First-principles data

Formula  Space group  System  Functional  Result
monoclinic MgCrP$_{2}$O$_{7}$  C2, monoclinic  -  PBEsol+DMFT at 600 K  magnetic-ion contribution to the states at the poorer edge of the DMFT gap (0 if there is no gap or a wide band sets it) 84 %; mean long-time local moment on chromium in dynamical mean-field theory 3.9 μ_B
tetragonal Na$_{3}$CrO$_{4}$  I$\bar{4}$2m, tetragonal  j: 0.2, double counting: following, kelvin: 600  PBEsol+DMFT at 600 K with J = 0.2 eV  magnetic-ion contribution to the states at the poorer edge of the DMFT gap (0 if there is no gap or a wide band sets it) 0.0 %
cubic Co$_{3}$CdN  Pm$\bar{3}$m, cubic  double counting: fixed, kelvin: 600  PBEsol+DMFT at 600 K with a fixed double counting  magnetic-ion contribution to the states at the poorer edge of the DMFT gap (0 if there is no gap or a wide band sets it) 0.0 %
monoclinic manganese metasilicate (MnSiO$_{3}$)  P2$_{1}$/c, monoclinic  double counting: following, kelvin: 600  PBEsol+DMFT at 600 K  magnetic-ion contribution to the states at the poorer edge of the DMFT gap (0 if there is no gap or a wide band sets it) 0.0 %; mean long-time local moment on manganese in dynamical mean-field theory 4.9 μ_B
LuFe2SiC  Cmcm  double counting: fixed, kelvin: 600  PBEsol+DMFT at 600 K with a fixed double counting  magnetic-ion contribution to the states at the poorer edge of the DMFT gap (0 if there is no gap or a wide band sets it) 0.0 %
FeO(OH)  P31m  double counting: following, kelvin: 600  PBEsol+DMFT at 600 K  magnetic-ion contribution to the states at the poorer edge of the DMFT gap (0 if there is no gap or a wide band sets it) 37 %
Mn4Ta2O9  P-3c1  double counting: following, kelvin: 600  PBEsol+DMFT at 600 K  magnetic-ion contribution to the states at the poorer edge of the DMFT gap (0 if there is no gap or a wide band sets it) 2 %
orthorhombic MoMnSi  Amm2, orthorhombic  double counting: fixed, kelvin: 600  PBEsol+DMFT at 600 K with a fixed double counting  magnetic-ion contribution to the states at the poorer edge of the DMFT gap (0 if there is no gap or a wide band sets it) 0.0 %; mean long-time local moment on manganese in dynamical mean-field theory 1.0 μ_B
tetragonal ScVAs  I4/mmm, tetragonal  double counting: fixed, kelvin: 600  PBEsol+DMFT at 600 K with a fixed double counting  magnetic-ion contribution to the states at the poorer edge of the DMFT gap (0 if there is no gap or a wide band sets it) 0.0 %
pyrite-type manganese ditelluride  -  double counting: following, kelvin: 600  PBEsol+DMFT at 600 K  magnetic-ion contribution to the states at the poorer edge of the DMFT gap (0 if there is no gap or a wide band sets it) 8 %
tetragonal Co$_{2}$Ni$_{3}$Zn$_{5}$  P4/mmm, tetragonal  u: 6.8, double counting: fixed, kelvin: 600  PBEsol+DMFT at 600 K with U = 6.8 eV and a fixed double counting  magnetic-ion contribution to the states at the poorer edge of the DMFT gap (0 if there is no gap or a wide band sets it) 0.0 %
MnRhSi  Pnma  -  PBEsol+DMFT at 600 K with a fixed double counting  magnetic-ion contribution to the states at the poorer edge of the DMFT gap (0 if there is no gap or a wide band sets it) 0.0 %; mean long-time local moment on manganese in dynamical mean-field theory 3.4 μ_B
trigonal Li$_{7}$Mn$_{4}$N$_{8}$  P3m1, trigonal  double counting: following, kelvin: 600  PBEsol+DMFT at 600 K  magnetic-ion contribution to the states at the poorer edge of the DMFT gap (0 if there is no gap or a wide band sets it) 0.0 %
tetragonal Fe$_{3}$BN$_{3}$  P4mm, tetragonal  double counting: fixed, kelvin: 600  PBEsol+DMFT at 600 K with a fixed double counting  magnetic-ion contribution to the states at the poorer edge of the DMFT gap (0 if there is no gap or a wide band sets it) 0.0 %; mean long-time local moment on iron in dynamical mean-field theory 3.0 μ_B
Heusler Fe$_{2}$VGa  -  double counting: fixed, kelvin: 600  PBEsol+DMFT at 600 K with a fixed double counting  magnetic-ion contribution to the states at the poorer edge of the DMFT gap (0 if there is no gap or a wide band sets it) 0.0 %
monoclinic chromium(II) bromide (CrBr$_{2}$)  C2/m, monoclinic  double counting: following, kelvin: 600  PBEsol+DMFT at 600 K  magnetic-ion contribution to the states at the poorer edge of the DMFT gap (0 if there is no gap or a wide band sets it) 71 %; mean long-time local moment on chromium in dynamical mean-field theory 4.0 μ_B